{"formula": "Hf4Si2CN", "sg": "P-3m1", "xc": "optB88-vdW", "cell volume V (8 atoms) [Å³]": 122.0}
{"formula": "Mn2BeB", "sg": "Amm2", "xc": "r2SCAN meta-GGA", "unit-cell volume (8 atoms) [Å³]": 73.60}
{"formula": "Ti2Ru4PtAl3", "sg": "R3m", "xc": "r²SCAN+rVV10", "unit cell volume (hexagonal axes) [Å³]": 414.4, "number of formula units Z": 3}
{"formula": "Sr2Pd6Sn", "sg": "C2/m", "xc": "DFT (PBEsol)", "conventional cell volume (18 atoms) [Å³]": 352.4}
{"formula": "TiAu6", "sg": "P21/m", "xc": "r2SCAN meta-GGA", "cell volume (14 atoms) [Å³]": 240.8}
{"formula": "Cs2CoO3", "sg": "Cmcm", "xc": "r²SCAN+rVV10", "unit cell volume (24 atoms) [Å³]": 521.5}
{"formula": "Hf2RuCu", "sg": "Fm-3m", "xc": "SevenNet-l3i5 (machine-learned potential)", "volume of the conventional unit cell [Å³]": 274.6, "number of atoms in the cell": 16}
{"formula": "ordered CdSe0.25Te0.75", "sg": "P3m1", "xc": "DFT (PBEsol)", "conventional cell volume (8 atoms) [Å³]": 261.0, "volume per atom [Å³]": 32.62}
{"formula": "CSiO4", "sg": "P321", "xc": "SevenNet-l3i5 (machine-learned potential)", "unit-cell volume [Å³]": 137.3, "number of atoms in the cell": 12}
{"formula": "Ga3AlN3P", "sg": "P3m1", "xc": "HSE06 hybrid DFT", "unit-cell volume (8 atoms) [Å³]": 105.8, "volume per atom [Å³]": 13.22}
{"formula": "Al3BP4", "sg": "Amm2", "xc": "MACE-MPA-0+D3(BJ) (machine-learned potential)", "cell volume [Å³]": 289.6, "number of atoms in the cell": 16, "volume per atom [Å³]": 18.10}
{"formula": "MgBiSeS", "sg": "R3m", "xc": "WC", "volume of the conventional unit cell (hexagonal axes, Z = 3) [Å³]": 276.2, "volume per atom [Å³]": 23.02}
{"formula": "Mg3NiO4", "sg": "I4/mmm", "xc": "r²SCAN+U", "unit cell volume [Å³]": 148.2, "number of formula units Z": 2}
{"formula": "SrCaGeO4", "sg": "Cmcm", "xc": "r2SCAN meta-GGA", "volume of the unit cell (Z = 4) [Å³]": 347.0, "volume per atom [Å³]": 12.39}
{"formula": "MnPt2O6", "sg": "Pnnm", "xc": "r²SCAN+U", "unit-cell volume (18 atoms) [Å³]": 185.0, "volume per atom [Å³]": 10.28}
{"formula": "ordered Ge0.25Si0.75", "sg": "C2/m", "xc": "MACE-MPA-0 (machine-learned potential)", "cell volume (16 atoms) [Å³]": 337.1, "volume per atom [Å³]": 21.07}
{"formula": "FeNi6", "sg": "R-3", "xc": "r²SCAN+rVV10", "cell volume V (hexagonal axes) [Å³]": 222.4, "number of formula units Z": 3, "volume per atom [Å³]": 10.59}
{"formula": "KTl2ReCl8", "sg": "P2/m", "xc": "r²SCAN+rVV10", "conventional cell volume (Z = 1) [Å³]": 344.2}
{"formula": "TaPd5Zn4", "sg": "P4/mmm", "xc": "r²SCAN+rVV10", "cell volume [Å³]": 141.7, "number of atoms in the cell": 10, "volume per atom [Å³]": 14.17}
{"formula": "Hf2Co3Pt3B2", "sg": "P4mm", "xc": "DFT (PBE)", "volume of the conventional unit cell [Å³]": 134.6, "number of atoms in the cell": 10}
{"formula": "Ba3Hf2S7", "sg": "I4/mmm", "xc": "r2SCAN meta-GGA", "volume of the conventional unit cell (24 atoms) [Å³]": 632.0}
{"formula": "LiNbO3-type LiTaO3", "xc": "DFT (PBE)", "cell volume (hexagonal axes, Z = 6) [Å³]": 324.9, "volume per atom [Å³]": 10.83}
{"formula": "Cu2CdSiTeSe3", "sg": "Cm", "xc": "r2SCAN meta-GGA", "unit cell volume [Å³]": 379.7, "number of formula units Z": 2}
{"formula": "Li2PdCu", "sg": "Fm-3m", "xc": "DFT (PBEsol)", "cell volume (16 atoms) [Å³]": 195.8}
{"formula": "Zn3Al", "sg": "P-1", "xc": "DFT (PBEsol)", "unit cell volume [Å³]": 59.21, "number of formula units Z": 1}
{"formula": "CaPdAs", "sg": "P-6m2", "xc": "PET-MAD-S 1.6 (machine-learned potential)", "unit cell volume [Å³]": 63.03, "number of formula units Z": 1}
{"formula": "HfWTi2O8", "sg": "Cmmm", "xc": "DFT (PBEsol)", "remark": "doubtful", "cell volume [Å³]": 266.3, "number of formula units Z": 2, "volume per atom [Å³]": 11.10}
{"formula": "SrRhSn2", "sg": "Cmcm", "xc": "r²SCAN+rVV10", "unit cell volume (Z = 4) [Å³]": 384.3, "volume per atom [Å³]": 24.02}
{"formula": "CdZn2In2O6", "sg": "R3m", "xc": "SevenNet-0 (machine-learned potential)", "unit cell volume (hexagonal axes, Z = 3) [Å³]": 462.6}
{"formula": "Ir3CuAl3", "sg": "R3m", "xc": "DFT (PBEsol)", "volume of the conventional unit cell (hexagonal axes, 21 atoms) [Å³]": 293.9, "volume per atom [Å³]": 14.00}
{"formula": "Pd2Au8Zn", "sg": "C2/m", "xc": "r2SCAN meta-GGA", "unit cell volume [Å³]": 367.0, "number of atoms in the cell": 22}
{"formula": "ScTi4C5", "sg": "I4/m", "xc": "r2SCAN meta-GGA", "volume of the conventional unit cell [Å³]": 211.6, "number of formula units Z": 2}